formula & space group & theory & volume of the conventional unit cell [Å³] & number of formula units Z & volume per atom [Å³] \\
\hline
tetragonal In3P2As & I-4m2, No. 119 & DFT (PBEsol) & 315.3 & 2 & 26.28 \\